We ran r2SCAN + SOC on KO₃PdPr in #12 (remark: The undoped crystal's own electrons and holes change the coefficient by 10 μV/K or more up to 10¹⁸ per cm³ at 600 K and up to 10²⁰ at 900 K, and the second set's often at heavier doping and lower temperature too. Those values, of which some even have their sign reversed, hang on the gap, and on giving electrons and holes the same relaxation time. r2SCAN usually makes a gap too narrow. In the DFT code and without spin-orbit coupling, HSE06 gives these bands a gap of 2.33 eV) and found that its undoped Seebeck coefficient (best conducting, 600 K) is -544 μV/K, its undoped Seebeck coefficient (best conducting, 900 K) is -387 μV/K, its undoped Seebeck coefficient (second, 600 K) is -620 μV/K, its undoped Seebeck coefficient (second, 900 K) is -423 μV/K, its undoped Seebeck coefficient (third, 600 K) is 161 μV/K and its undoped Seebeck coefficient (third, 900 K) is 74 μV/K.